First-principles data

Within HSE06 hybrid DFT, a random solid solution of CaCoxMg1−xSi2O6 (x = 0.25) in C2/c is found to have a theoretical band gap of 4.85 eV.